| Formula | Space group | Case | Functional | Average volume per atom [Å3/atom] |
|---|---|---|---|---|
| Sr4FeMoO8 | C2/m | - | r2SCAN+U | 14 |
| Ag2Zn2TeO6 | C2/m, no. 12 | at p = 16 GPa | MACE-MPA-0+D3(BJ) (machine-learned potential) | 12 |
| W2AlC | P63/mmc | -2.25% biaxial strain in the (10-10) plane | PET-MAD-S 1.6 (machine-learned potential) | 13 |
| CdHgS2 | P-4m2, no. 115 | - | CHGNet 0.3.0 (machine-learned potential) | 27 |
| Hf3FeRh2 | P4/mmm, no. 123 | under biaxial strain of +2.4% in the (001) plane | PBEsol | 16 |
| Ba5Pu2O12 | P-1, no. 2 | - | r²SCAN | 19 |
| TiTaMoRu3 | P3m1, no. 156 | - | PET-MAD-S 1.6 (machine-learned potential) | 15 |
| W2S3Se | Imm2, no. 44 | - | PBEsol | 18 |